First-principles data

formula  space group  system  theory  remark  result
Nb2Ni9Al  P4/mmm  -  r2SCAN meta-GGA  -  Nb 4d electron count per atom (filled states) 4.4; occupied Nb 4d band centre relative to EF -4.01 eV; Ni 3d electron count per atom (filled states) 8.8; occupied Ni 3d band centre relative to EF -2.69 eV; Al 3p electron count per atom (filled states) 2.6; occupied Al 3p band centre relative to EF -4.52 eV
Np3Te4  I-43d  Np-237 Moessbauer spectrometry  r2SCAN+rVV10  -  Np isomer shift δ (vs. NpAl2) 32 mm/s
Janus SnSeS  -  vacancy on the selenium sublattice (V_Se)  DD-RSH-CAM  further charges may be stable  charge-state transition level (+1/+2) referenced to the VBM 1.18 eV; charge-state transition level (+1/+2) under the CBM 0.69 eV; charge-state transition level (0/+1) referenced to the VBM 1.25 eV; charge-state transition level (0/+1) under the CBM 0.62 eV
Ba4Ru2WO12  R3m  -  r2SCAN shifted to the HSE06 gap  -  calculated absorption edge offset above Eg 0.25 eV; photon energy at which the direct absorption coefficient reaches 10 μm⁻¹ 2.28 eV; absorption coefficient at 589 nm from direct transitions 1.1 per μm; photovoltaic efficiency limit of a 0.5 μm film from direct optical transitions 15.9 %
Pb2As2O7  C2/m  -  r2SCAN meta-GGA  -  Pb 6s electron count per atom (filled states) 1.9; centroid of the occupied Pb 6s PDOS (E_VBM = 0) -5.42 eV; Pb 6p electron count per atom (filled states) 0.8; centroid of the occupied Pb 6p PDOS (E_VBM = 0) -3.84 eV; As 4s electron count per atom (filled states) 0.5; centroid of the occupied As 4s PDOS (E_VBM = 0) -9.31 eV
YCuHfS4  Imma  for T = 300 K  r2SCAN meta-GGA  -  lattice thermal conductivity 2.4 W/m-K; κL (isotopically pure) 2.4 W/m-K; lattice thermal conductivity at a grain size of 100 nm 1.5 W/m-K; lattice contribution to the thermal diffusivity 1.4 mm²/s; CV/V 1.76 MJ/(m³ K); anharmonic phonon line width in % of frequency (heat-capacity-weighted average) 3.6
(001) B19 VPt surface  -  d_slab = 14.2 Å  r2SCAN+SOC  -  work function φ 5.1 eV
BaCu2O3  Cmmm  -  r2SCAN meta-GGA  -  a-axis thermal pressure coefficient at 300 K 3.5 MPa/K; b-axis thermal pressure coefficient at 300 K 2.3 MPa/K; thermal pressure slope ∂Pth/∂T along c at 300 K 2.8 MPa/K